Computed values

crystal	functional	remark	result
ZnO(10-10) contacted by TaPd3	r2SCAN with HSE06 band edges	this method failed its lab check	n-type barrier height -0.14 eV; p-type barrier height 2.64 eV
MgAu(110) on top of tetragonal PbTiO3(100)	r2SCAN+rVV10 with HSE06 band edges	this method failed a lab check: a barrier's change between two metals on one substrate	n-type barrier height 0.261 eV; p-type barrier height 2.60 eV
Au(100) on top of CoCr2O4(100)	r2SCAN+rVV10 with HSE06 band edges	this method failed a lab check: a barrier's change between two metals on one substrate	n-type barrier height 1.98 eV; p-type barrier height 1.87 eV
V2C on InGaP2(001)	r2SCAN with HSE06 band edges	this method failed its lab check	n-type barrier height 0.70 eV; p-type barrier height 1.04 eV
Sn(101) on top of Sm2O2S(0001)	r2SCAN+rVV10 with HSE06 band edges	this method failed a lab check: a barrier's change between two metals on one substrate; 4f levels left out	n-type barrier height 1.12 eV; p-type barrier height 2.81 eV
tetragonal MoO2(101) on top of InBO3(10-11), coincidence cell 2	r2SCAN+rVV10 with HSE06 band edges	this method failed a lab check: a barrier's change between two metals on one substrate	n-type barrier height 0.727 eV; p-type barrier height 4.03 eV
c-BN(001) contacted by TaIr3	r2SCAN with HSE06 band edges	this method failed its lab check	n-type barrier height 3.56 eV; p-type barrier height 2.22 eV
VN(100) on top of PbBr2(100)	r2SCAN+rVV10 with HSE06 band edges	this method failed a lab check: a barrier's change between two metals on one substrate	n-type barrier height 0.740 eV; p-type barrier height 2.77 eV
F-terminated diamond(110) contacted by LaPd5	r2SCAN with HSE06 band edges	this method failed its lab check	n-type barrier height 0.25 eV; p-type barrier height 5.05 eV
GaN–a-La0.6Si0.4O1.7 interface	r2SCAN with hybrid band edges	a learned potential made the glass; this method failed a lab check: barrier for electrons	conduction band step from GaN to La0.6Si0.4O1.7 2.568 eV
ML phosphorene/TaSe2 interface	r2SCAN+rVV10 with HSE06 band edges	this method failed a lab check: a barrier's change between two contacts, against spectra	n-type barrier height 1.30 eV; p-type barrier height 0.216 eV
Im-3m Nb(110) on Pnma GdScO3(001)	r2SCAN+rVV10 with HSE06 band edges	this method failed a lab check: a barrier's change between two metals on one substrate; 4f levels left out	n-type barrier height 1.81 eV; p-type barrier height 4.47 eV